First-principles data

At the HSEsol level, trigonal LaGd3O6 (P3m1, #156) (remark: another spin order may be lower) shows a total spin moment of 21.0 μB per formula unit.
At the r2SCAN level, triclinic beryllium arsenide (Be3As2) (P-1, #2) shows a total spin moment per formula unit of 0.00 μB.
According to rSCAN, rhombohedral Mn2SbBi (R-3m, #166) (remark: another spin order may be lower) has a net magnetic moment of 8.11 μB/formula unit.
At the PBEsol level, orthorhombic Ba4InSbO8 (Cmmm, #65) shows a net magnetic moment of 0.00 μB per formula unit.
At the PBEsol level, monoclinic Co2Pd4Ge2Si (Pm, #6) (remark: another spin order may be lower) shows a magnetic moment per formula unit of 1.58 μB.
According to r2SCAN, trigonal CaRhPtO6 (P312, #149) (remark: another spin order may be lower) has a total magnetic moment per formula unit of 3.00 μB.
According to r2SCAN+U, monoclinic Ag5Cu2F12 (Cm, #8) has a magnetic moment of 0.00 μB/formula unit.
At the r2SCAN+rVV10 level, K2TiCl6 (I4/m) shows a total magnetic moment per formula unit of 0.00 μ_B.
According to r2SCAN+rVV10, tetragonal Fe4STe3 (P4mm, #99) (remark: other calculations of this phase find no net moment) has a net moment per formula unit of 11.11 μB.
At the r2SCAN level, rhombohedral Ti3Nb3Sn2 (R32, #155) shows a magnetic moment of 1.71 μB/formula unit.
According to r2SCAN, PaC (Fm-3m) has a magnetic moment of 0.00 μB/formula unit.
According to r2SCAN+U, orthorhombic BaFe4O7 (Pmmn, #59) has a total spin moment of 0.00 μB per formula unit.